DFT results

Calculations on monoclinic Cu2O7PV [No. 8] with DFT (r2SCAN) yield a G-modulus of 34.8 GPa, an elastic modulus (E) of 89.3 GPa, a Poisson coefficient of 0.28, a theoretical density of 4.04 g cm⁻³, a bulk modulus of elasticity of 48.8 GPa and an A_U of 5.3.
Calculations on monoclinic Fe2Ir [No. 12] with DFT (r2SCAN) yield a C11 of 313 GPa, a C12 of 182 GPa, a C13 of 178 GPa, a C22 of 311 GPa, a C23 of 178 GPa and a C33 of 330 GPa.
Calculations on hexagonal C6Mn2Y3 [No. 176] with DFT (r2SCAN) yield a magnetic ordering (Curie) temperature of 761 K, a mean-field ordering temperature of 1130 K, a Weiss constant θ of 1100 K and a spin wave (SW) bandwidth W_SW of 538 meV.
With PET-OMat-S (machine-learned potential), we obtain for orthorhombic ordered Ba0.5Sr0.5PtGe3 [No. 38] a lowest optical phonon frequency at Γ (imaginary shown as negative) of 74.06 cm^-1.
Calculations on monoclinic As4EuNa5Ta [No. 9] with r²SCAN+rVV10 yield a Eu 5d electron count per atom (filled states) of 1.5, a Eu 4f electron count per atom (filled states) of 6.9, a centre of gravity of the occupied Eu 4f states with respect to the top of the valence band of -0.11 eV, a Ta 5d electron count per atom (filled states) of 3.9, an As 4s electron count per atom (filled states) of 1.6 and a centre of gravity of the occupied As 4s states with respect to the top of the valence band of -10.57 eV.
With EAM (force field), we obtain for orthorhombic Co2Ta3Ti [No. 42] a maximum zone-centre vibrational frequency of the computational cell of 320.6 cm^-1 and an energy of mixing ΔE_mix (reference states: Ta2Co and Ti2Co, both in space group I4/mcm) of 55.07 meV atom⁻¹.
With DFT (PBEsol), we obtain for tetragonal CoMg5Pd4 [No. 123] an average DOS within approximately ±0.2 eV of the Fermi level of 0.461 states/eV per atom.
With r²SCAN+SOC, we obtain for p-type conduction in trigonal Al2O8Si2Sr [No. 165] a S (600 K, doping 1e+18 cm⁻³) of 764 uV/K, a S (600 K, doping 1e+19 cm⁻³) of 566 uV/K, a S (600 K, doping 1e+20 cm⁻³) of 368 uV/K and a S (600 K, doping 1e+21 cm⁻³) of 175 uV/K.
Calculations on AgNbWO6 [P-31c] with DFT (r2SCAN) yield an EFG V_zz (Ag) of 1.05 ×10²¹ V/m², a (V_xx − V_yy)/V_zz at the Ag site of 0.00, an EFG V_zz (Nb) of 1.37 ×10²¹ V/m², a (V_xx − V_yy)/V_zz at the Nb site of 0.00, an absolute value of the nuclear quadrupole coupling constant of niobium of 10.6 MHz and a highest-frequency Nb NQR line of 1.76 MHz.
Calculations on NaLuO2 [R-3m] with DFT (r2SCAN) yield a largest principal value of the r2SCAN BTE lattice thermal conductivity tensor at 300 K of 13.82 W m⁻¹ K⁻¹.
Calculations on AgTa3O8 [Ibam] (at 300 K) with DFT (r2SCAN) yield a third-order force as a percentage of the second-order force for classical thermal displacements of 12, a 4ph percentage of the scattering rate of heat-carrying modes of 13 and a percentage contribution of tunneling to thermal conductivity of 26.
With DFT (r2SCAN), we obtain for Ti2InP [P63/mmc] an E_f of -0.81 eV/atom.
Calculations on monoclinic C8H7NO3S [No. 11] with r²SCAN+rVV10 yield an effective mass of electrons at an angle of 3° to the normal of the (100) plane of 5.4 m_e, an electron mass parallel to the b-axis of 5.8 m_e and an electron m* at 3° relative to the c axis of 14 m_e.
Calculations on tetragonal Cu5PZr [No. 123] with hybrid DFT (HSE06) yield a lowest optical phonon frequency at Γ (imaginary shown as negative) of -37.04 cm^-1.
Calculations on rhombohedral C2Nb3 [No. 167] with DFT (r2SCAN) yield an E_f of -0.61 eV/atom.
Calculations on Ti2Ni3Al [Cmmm] with DFT (r2SCAN) yield a Ti 3d electron count per atom (filled states) of 2.9, a Ti 3d-band center vs. E_F (occupied states) of -2.60 eV, a Ni 3d electron count per atom (filled states) of 8.8, a Ni 3d-band center vs. E_F (occupied states) of -2.56 eV, an Al 3p electron count per atom (filled states) of 2.6 and an Al 3p-band center vs. E_F (occupied states) of -3.74 eV.